{"formula": "Sr₄MnRuO₈", "sg": "P4/mmm", "xc": "r2SCAN+U", "cell volume (Z = 1) [Å³]": 187.0, "volume per atom [Å³]": 13.36}
{"formula": "RhPSe", "sg": "P2₁3", "xc": "HISS", "unit cell volume (Z = 4) [Å³]": 192.9}
{"formula": "Ca₈ZnCd₃Si₄", "sg": "Pm-3m", "xc": "DFT (PBEsol)", "unit cell volume [Å³]": 379.6, "number of formula units Z": 1}
{"formula": "Mn₆NiAlC₂", "sg": "P4/mmm", "xc": "DFT (PBEsol)", "cell volume V (Z = 1) [Å³]": 105.4, "volume per atom [Å³]": 10.54}
{"formula": "SnSi₃", "sg": "P3m1", "xc": "DFT (PBE)", "conventional cell volume [Å³]": 96.14, "number of formula units Z": 1}
{"formula": "chalcopyrite MgSiAs₂", "xc": "hybrid DFT (HSE06)", "unit cell volume (16 atoms) [Å³]": 373.1}
{"formula": "monoclinic NiP₂", "xc": "rVV10", "volume of the conventional unit cell [Å³]": 184.4, "number of atoms in the cell": 12, "volume per atom [Å³]": 15.37}
{"formula": "FeSi-type OsSi", "sg": "P2₁3", "xc": "PET-OMat-S+D3(BJ) (machine-learned potential)", "unit cell volume [Å³]": 106.7, "number of formula units Z": 4}
{"formula": "Al₂GeSe", "sg": "I-42d", "xc": "r2SCAN+rVV10", "cell volume [Å³]": 376.0, "number of atoms in the cell": 16}
{"formula": "delafossite AgAlO₂", "sg": "R-3m", "xc": "DFT (PBE)", "volume of the conventional unit cell (hexagonal axes, Z = 3) [Å³]": 136.5, "volume per atom [Å³]": 11.37}
{"formula": "InGa2AlSe6", "sg": "Cm", "xc": "MACE-MPA-0+D3(BJ) (machine-learned potential)", "remark": "doubtful: it relaxed to a cell whose proportions differ from the given one's by over 8%", "volume of the unit cell (20 atoms) [Å³]": 469.8}
{"formula": "SrCu2Ge2", "sg": "I4/mmm", "xc": "DFT (r2SCAN)", "unit cell volume [Å³]": 184.3, "number of formula units Z": 2, "volume per atom [Å³]": 18.43}
{"formula": "hexagonal NiSe", "xc": "LAK", "unit cell volume [Å³]": 64.30, "number of atoms in the cell": 4}
{"formula": "TiSe", "sg": "P6₃/mmc", "xc": "DFT-LDA", "unit cell volume [Å³]": 64.63, "number of atoms in the cell": 4, "volume per atom [Å³]": 16.16}
{"formula": "B₄As₃N", "sg": "P-43m", "xc": "DFT (PBEsol)", "unit cell volume [Å³]": 91.51, "number of atoms in the cell": 8, "volume per atom [Å³]": 11.44}
{"formula": "hexagonal BaZrSe₃", "sg": "P6₃/mmc", "xc": "DFT (r2SCAN)", "cell volume [Å³]": 290.0, "number of atoms in the cell": 10, "volume per atom [Å³]": 29.00}
{"formula": "ordered Sb₂Se₁.₅Te₁.₅", "sg": "C2/m", "xc": "PET-OMAD-S (machine-learned potential)", "unit-cell volume [Å³]": 585.2, "number of atoms in the cell": 20}
{"formula": "RbFeMo₂O₈", "sg": "P-3m1", "xc": "AM05", "unit cell volume (12 atoms) [Å³]": 217.9, "volume per atom [Å³]": 18.16}
{"formula": "Sr₂BiSbV₂O₁₀", "sg": "P1", "xc": "DFT (PBEsol)", "conventional cell volume [Å³]": 248.3, "number of atoms in the cell": 16, "volume per atom [Å³]": 15.52}
{"formula": "Ge₂ZrSiO₆", "sg": "P4/mmm", "xc": "DFT (PBEsol)", "cell volume (Z = 1) [Å³]": 116.4, "volume per atom [Å³]": 11.64}
{"formula": "TaC", "sg": "P6₃mc", "xc": "DFT (r2SCAN)", "volume of the conventional unit cell [Å³]": 222.7, "number of formula units Z": 8}
{"formula": "PdIn31Sb32", "sg": "P-43m", "xc": "r2SCAN+rVV10", "unit cell volume (Z = 1) [Å³]": 2200}
{"formula": "antiperovskite Ca₃SnO", "sg": "Pm-3m", "xc": "DFT (r2SCAN)", "unit cell volume [Å³]": 111.8, "number of atoms in the cell": 5, "volume per atom [Å³]": 22.35}
{"formula": "Al₄N₃As", "sg": "Pmm2", "xc": "PET-OMAD-S (machine-learned potential)", "unit cell volume (8 atoms) [Å³]": 101.4, "volume per atom [Å³]": 12.67}
{"formula": "ordered Si₀.₂₅Ge₀.₇₅", "sg": "P3m1", "xc": "PET-MAD-S 1.6 (machine-learned potential)", "volume of the unit cell [Å³]": 177.2, "number of atoms in the cell": 8}
{"formula": "MgZn₂Hg₃Se₄Te₂", "sg": "Cm", "xc": "SevenNet-l3i5 (machine-learned potential)", "unit cell volume [Å³]": 712.0, "number of formula units Z": 2}
{"formula": "C16H16Cl2O2Sn", "sg": "Cc", "xc": "r2SCAN+rVV10", "volume of the unit cell [Å³]": 1631, "number of atoms in the cell": 148}
{"formula": "TaRuIrCu", "sg": "Pmmm", "xc": "LAK", "cell volume [Å³]": 58.77, "number of formula units Z": 1}
{"formula": "FeSbO₄", "sg": "I4₁md", "xc": "DFT (PBEsol)", "unit cell volume (24 atoms) [Å³]": 260.0, "volume per atom [Å³]": 10.84}
{"formula": "ZnAlSbTe", "sg": "Pmm2", "xc": "DFT (r2SCAN)", "cell volume V [Å³]": 116.3, "number of formula units Z": 1}
{"formula": "W₅Ge₃", "sg": "P6₃/mcm", "xc": "DFT (r2SCAN)", "volume of the conventional unit cell [Å³]": 243.9, "number of formula units Z": 2, "volume per atom [Å³]": 15.24}
{"formula": "Sr₂SnTe₃", "sg": "C2/m", "xc": "MACE-MPA-0 (machine-learned potential)", "unit cell volume [Å³]": 438.4, "number of formula units Z": 2}